1. MgCr2Ge4O12 (C2): r²SCAN+U and HSE06 (remark: signs depend on the cell's orientation) e34 component of the piezoelectric stress tensor 0.27 C/m2, e36 component of the piezoelectric stress tensor 0.17 C/m2
2. Sr2Ir4ZnSn3 (P-4m2): r²SCAN ⟨V_Bader⟩(Sr) 18.2 Å3, ⟨V_Bader⟩(Ir) 26.0 Å3, ⟨V_Bader⟩(Zn) 14.6 Å3, ⟨V_Bader⟩(Sn) 19.7 Å3
3. BaCu2Zn2As3 (Cmcm): r²SCAN Ba 5d projected DOS at the Fermi level (states/eV per Ba atom) 0.14, Cu 3d projected DOS at the Fermi level (states/eV per Cu atom) 0.22, Zn 3d projected DOS at the Fermi level (states/eV per Zn atom) 0.019, As 4s projected DOS at the Fermi level (states/eV per As atom) 0.017, As 4p projected DOS at the Fermi level (states/eV per As atom) 0.53
4. Li3YS3 (R-3): r²SCAN cell volume per atom 19.3 Å³/atom
5. A-Gd2O3: r²SCAN shifted to the HSE06 gap photon energy at which the direct absorption coefficient reaches 1 μm⁻¹ 5.91 eV, computed onset energy in excess of the band gap E_g 0.33 eV, photon energy at which the direct absorption coefficient reaches 10 μm⁻¹ 6.09 eV, absorption coefficient at 589 nm from direct transitions 0.00 per μm, η_max of an ideal 0.5 μm thick solar cell (direct transitions only) 0.0 %
6. K2NiPbO4 (P2/m): PBEsol+DMFT largest persistent d-electron local moment in the paramagnet 1.893 μB, largest instantaneous d-electron local moment 1.926 μB
7. LaSc2Pd (P4/mmm): r²SCAN cell volume per atom 23.8 Å³/atom
8. WO2F (Pc): HSE06 computed E_g (direct) 0.31 eV
9. DyOF (R-3m), interstitial F: HSE06 (remark: 4f levels left out) E(-/+) - E_VBM 1.68 eV, E_CBM - E(-/+) 4.98 eV
10. TiTa3C4 (Pm-3m): r²SCAN electron–phonon coupling constant λ 0.64, proportion of the total e-ph coupling strength λ carried by the three lowest-lying branches 28 %, SC transition temperature (Tc) 5.2 K, T_c (anisotropic) 5.6 K, T_c^McMillan 6.2 K, critical temperature T_c estimated with the Allen–Dynes equation 6.4 K
11. NdYbS3 (Cmcm), (100) face, NdYbS3-terminated, with NdYbS3 beneath: r²SCAN specific surface energy 1.11 J m⁻²
12. WFe4Pt5 (P4/mmm), neutral vacancy on the W sublattice (VW), W-rich conditions: r²SCAN formation energy before geometry optimization 1.28 eV, ΔM_tot 0.0 μB
13. Ca2Ni3RhSn4 (P-4m2): r²SCAN net spin moment μ_S from a spin-orbit calculation 0.39 μB per formula unit
14. Cd4SSe3 (C2/m): PBEsol average DOS within approximately ±0.2 eV of the Fermi level 0.270 states/eV per atom
15. Mg3V2O8 (R-3m): r²SCAN elastic constant C11 210 GPa, elastic constant C12 69.5 GPa, elastic constant C13 83.5 GPa, elastic constant C33 241 GPa, elastic constant C44 72.1 GPa, elastic constant C14 8.6 GPa
16. orthorhombic Ru5Si3(100) with a cubic Na(111) overlayer, fit 3: r²SCAN+rVV10 work of separation 1.65 J m⁻², shortest nearest-neighbor distance across the interface 2.77 Å, contact potential -1.98 eV
17. V5Ni4P4 (I4/m): r²SCAN ρλ product along the least favorable axis 19.8 ×10⁻¹⁶ Ω m²
18. C11H18O3S2 (P21): r²SCAN+rVV10 hole effective mass along b 15 m₀
19. orthorhombic FeS2, +2.4% strain applied along the [010] axis: optB88-vdW average electron effective mass 1.45 m₀
20. HfZr2C3 (P3m1): PBEsol lowest Γ-point phonon frequency excluding acoustic modes (imaginary reported as negative) 70.27 cm-1
21. Ni2Pt4Cu3 (C2/m): r²SCAN elastic constant C46 -2.2 GPa
22. InBiTa2O8 (P-1), (001) plane strained biaxially by -0.8%: HSE06 lowest Γ-point phonon frequency excluding acoustic modes (imaginary reported as negative) 52.03 cm-1
23. C4H9B5La2O15 (Cc): HSE06 computed E_g (direct) 6.64 eV, computed SOC-corrected band gap 6.57 eV
24. Zr4Ru2In5 (P2/m): r²SCAN CIE 1976 lightness 79, redness (a*) -1, CIELAB yellow-blue coordinate b* 4, C*_ab 4